Formula; Symmetry; System; Functional; Remark; Result
Na2HPO4·H2O; P-1; hole carriers; r²SCAN with spin–orbit coupling; The holes are so heavy that they may hop rather than move in bands, which the calculation assumes; "Seebeck coefficient at 900 K (doping 1e+18 per cm³) 868 μV/K; Seebeck coefficient at 900 K (doping 1e+19 per cm³) 670 μV/K; Seebeck coefficient at 900 K (doping 1e+20 per cm³) 471 μV/K; Seebeck coefficient at 900 K (doping 1e+21 per cm³) 272 μV/K"
Sb2Si3O9; P63/m; -; r²SCAN+rVV10; -; energy of formation -2.49 eV/atom
Mn2HfMg; P1; -; r²SCAN; the magnetic order is undecided; net moment 0.03 μB/atom
HgSiSb2; I-42d; -; r²SCAN+rVV10; without spin-orbit coupling; theoretical band gap 0.00 eV
amorphous Ta0.5Bi0.3Ti0.2O2.1; -; -; r²SCAN+rVV10; "a learned potential made the glass; this method failed its lab check; its conductivities tend to be low"; "Allen-Feldman thermal conductivity (100 K) 0.330 W/(m K); Allen-Feldman thermal conductivity (150 K) 0.453 W/(m K); Allen-Feldman thermal conductivity (200 K) 0.546 W/(m K); Allen-Feldman thermal conductivity (250 K) 0.614 W/(m K); Allen-Feldman thermal conductivity (400 K) 0.729 W/(m K); Allen-Feldman thermal conductivity (500 K) 0.766 W/(m K)"
cubic double perovskite WCaSr2O6; -; n-type conduction; r²SCAN with spin–orbit coupling; -; "Seebeck coefficient at 600 K (doping 1e+18 per cm³) -742 μV/K; Seebeck coefficient at 600 K (doping 1e+19 per cm³) -544 μV/K; Seebeck coefficient at 600 K (doping 1e+20 per cm³) -347 μV/K; Seebeck coefficient at 600 K (doping 1e+21 per cm³) -157 μV/K"
Sm3PrS6; P21/m; -; r²SCAN+rVV10; -; energy of formation -2.41 eV/atom
InCs3Sb2; Ibam; -; r²SCAN+rVV10; -; "mean Bader basin volume (Cs) 43.0 Å³; mean Bader basin volume (In) 25.7 Å³; mean Bader basin volume (Sb) 56.3 Å³"
alpha-lithium orthoborate; -; -; r²SCAN+rVV10; -; energy of formation -2.44 eV/atom
ScAsTe; P4/nmm; temperature: 300; Boltzmann equation in the hybrid HSE06; -; "mean width of the phonons, as a share of their frequency, in HSE06 at 300 K 2.2 %; share of the lattice thermal conductivity that is tunnelling between modes at 300 K by the Boltzmann equation in HSE06 4.53 %"
hexagonal Sr3GaN3(10-11)/tetragonal SnO2(110); -; -; r²SCAN+rVV10 with HSE06 band edges; -; "valence offset (film less substrate) 2.48 eV; conduction offset (film less substrate) 1.05 eV"
Pb7Se6Te; R3m; -; MACE-MPA-0 (machine-learned potential); without LO-TO splitting; top optical phonon 153 cm-1